First-principles data

formula & space group & method & result \\
\hline
Rb2SrP2O7 & C2/c & DFT (r2SCAN) & Rb phonon band center 80 cm-1; Sr phonon band center 144 cm-1; P phonon band center 632 cm-1; O phonon band center 482 cm-1 \\
Ba2Y3Si2O8F5 & Pba2, #32 & DFT (r2SCAN) & Ba phonon band center 100 cm-1; Y phonon band center 197 cm-1; Si phonon band center 593 cm-1; O phonon band center 471 cm-1; F phonon band center 256 cm-1 \\
SrCo3(PO4)3 & Imma, #74 & r2SCAN+U & Sr phonon band center 122 cm-1; Co phonon band center 222 cm-1; P phonon band center 630 cm-1; O phonon band center 510 cm-1 \\
Sc4OsCl4 & C2/c, #15 & DFT (r2SCAN) & Sc phonon band center 212 cm-1; Os phonon band center 140 cm-1; Cl phonon band center 169 cm-1 \\